Simulation summary

Crystal, Space group, Theory, Unit-cell volume (6 atoms) [Å³]
Cd2ZnTe3, P3m1, Stillinger-Weber (force field), 191.7